DFT results

rhombohedral perovskite potassium niobate was studied in SevenNet-l3i5+D3(BJ) (machine-learned potential), where its cell volume (hexagonal axes, Z = 3) equals 200.3 Å³ and its volume per atom equals 13.35 Å³. CuGe<sub>2</sub>Sb<sub>3</sub> [Imm2] was studied in HSE06, where its cell volume equals 333.6 Å³, its number of formula units Z equals 2 and its volume per atom equals 27.80 Å³.